Calculated properties

CdHf4C2As (space group P-6m2) was studied in SCAN, where its optical reflectivity at a wavelength of 589 nm equals 45.27 %, its imaginary part of the refractive index at 589 nm equals 2.444, its refractive index at 193 nm equals 2.119 and its imaginary part of the refractive index at 193 nm equals 1.896.
Within GW (G0W0@PBEsol), Cs3H2F (space group I4/mmm) is found to have an optical reflectivity at a wavelength of 589 nm of 5.412 %, a refractive index at 589 nm of 1.606, an imaginary part of the refractive index at 589 nm of 0.000, a refractive index at 193 nm of 1.702 and an imaginary part of the refractive index at 193 nm of 0.389.
Within DFT-PBEsol, CuIrW (space group I4mm) is found to have an optical reflectivity at a wavelength of 589 nm of 51.95 %, a refractive index at 589 nm of 3.725, an imaginary part of the refractive index at 589 nm of 2.947 and a refractive index at 193 nm of 1.311.